Simulation summary

* LiAg7(112) surface (P4/mmm): the study of adsorption in HSE06 (starting from r2SCAN's structures) COOH adsorption energy (HSE06) -0.63 eV, HCOO adsorption energy (HSE06) -1.91 eV, adsorption energy of COOH relative to that of HCOO at the HSE06 level 1.275 eV